First-principles data

1. Fm-3m Cu(111) on P3112 V6C5(0001): r2SCAN+rVV10 ideal work of separation (W$_{sep}$) 4.04 J m⁻², minimum atom–atom distance between film and substrate 1.94 Å, ΔΦ (Cu relative to V$_{6}$C$_{5}$) -0.576 eV
2. P4/mmm NbIr(101) on Fm-3m LaTe(100): r2SCAN+rVV10 ideal work of separation (W$_{sep}$) 2.36 J m⁻², minimum atom–atom distance between film and substrate 2.90 Å, ΔΦ (NbIr relative to LaTe) 1.45 eV
3. Ir(111) on YOF(0001) (rhombohedral oxyfluoride structure): r2SCAN+rVV10 (remark: this method failed a lab check: a work of adhesion's change between two substrates) separation work 0.55 J m⁻², adhesion work (no more than twice the surface energy of the metal) 0.55 J m⁻², θ$_{c}$ 144 °
4. P-3m1 ThCu2P2(0001) on F-43m GaAs(111)B: r2SCAN+rVV10 ideal work of separation (W$_{sep}$) 1.34 J m⁻², minimum atom–atom distance between film and substrate 2.39 Å, dipole potential step across the interface -0.0640 eV
5. P6/mmm HfB$_{2}$ (10-11)/F-43m AlAs (110) stack: r2SCAN+rVV10 (remark: this method failed a lab check: work of separation) ideal work of separation (W$_{sep}$) 1.84 J m⁻²
6. Fm-3m ZrO$_{2}$ (111)/Fm-3m MgS (100) stack: r2SCAN+rVV10 ideal work of separation (W$_{sep}$) 0.582 J m⁻², minimum atom–atom distance between film and substrate 2.02 Å, dipole potential step across the interface -0.0163 eV
7. P6/mmm ThIr$_{5}$ (10-10)/P-42$_{1}$m BaTe$_{3}$ (100) stack: r2SCAN+rVV10 (remark: this method failed a lab check: work of separation) ideal work of separation (W$_{sep}$) 2.51 J m⁻²
8. P6$_{3}$/mmc Hf (10-11)/P2$_{1}$/c Ba$_{2}$TiO$_{4}$ (010) stack, fit 3: r2SCAN+rVV10 (remark: this method failed a lab check: work of separation) ideal work of separation (W$_{sep}$) 1.06 J m⁻²